Calculated properties

* ordered Cs0.2Rb0.8Br (space group Immm): r2SCAN volume of the conventional unit cell (20 atoms) 861.1 Å³, volume per atom 43.06 Å³
* TaNi3GeSi3 (space group Pm): MACE-MPA-0 (machine-learned potential) (remark: doubtful: it relaxed to a cell whose proportions differ from the given one's by over 8%) volume of the unit cell (8 atoms) 109.3 Å³
* CsHgInF6 (space group P312): r2SCAN unit cell volume (Z = 1) 193.7 Å³, volume per atom 21.53 Å³
* 1:2 ordered perovskite barium magnesium tantalate: PBEsol conventional cell volume 202.5 Å³, number of formula units Z 1
* TiAgZn6 (space group P4/mmm): BEEF-vdW unit cell volume (8 atoms) 125.7 Å³
* V8W5Os7 (space group P4/mmm): r2SCAN volume of the unit cell 281.2 Å³, number of atoms in the cell 20
* MoRu7 (space group Fmm2): GFN1-xTB (tight binding) conventional cell volume (32 atoms) 470.8 Å³
* Sr2Pd4As3 (space group I-4m2): r2SCAN unit cell volume (Z = 2) 374.7 Å³